NaClO4·2H2O in P-1, triclinic by r2SCAN+rVV10 → volumetric mass density 2.05 g cm⁻³, formation energy ΔE_cp relative to the most competing phases 32 meV/atom, E_coh per atom 3.29 eV atom⁻¹
TiNbTe4 in P2/m, monoclinic by r2SCAN+D4 → volumetric mass density 6.52 g cm⁻³, formation energy ΔE_cp relative to the most competing phases 25 meV/atom, density of states at the Fermi level 0.59 per eV per atom
Ti2Nb2MoCo3 in P4/mmm, tetragonal, m/n superlattice, m = 4, n = 4 by DFT-PBEsol → volumetric mass density 8.241 g cm⁻³, ⟨d_NN⟩ 2.613 angstrom, a 3.067 angstrom, lattice constant c 23.75 angstrom, mean Ti–neighbor distance (14 nearest neighbors) 2.780 angstrom, mean Nb–neighbor distance (14 nearest neighbors) 2.825 angstrom
Mg4VO5 in I4/m by r2SCAN+U → volumetric mass density 3.99 g cm⁻³, formation energy ΔE_cp relative to the most competing phases 12 meV/atom